Computed values

K9O2Br3F in P-3m1 by r²SCAN+rVV10 => R at λ = 450 nm 5 %, R at λ = 550 nm 2 %, R at λ = 633 nm 0.0 %, R at λ = 650 nm 0.0 %
Ca5Si2N6 in C2/m, Ca_i by HSE06 (remark: further charges may be stable) => (2+/+) CTL above the VBM 3.07 eV, (2+/+) CTL below the CBM 0.65 eV
C18H22CuN4O8S2 in P-1 by r²SCAN+rVV10 => shear modulus 9.4 GPa, elastic modulus 24.5 GPa, transverse contraction ratio 0.30, mass density 1.88 g/cc, bulk modulus 18.1 GPa, AU 4.8
Y3NbCo8 in R3m by r2SCAN => DOS at EF 0.84 per eV per atom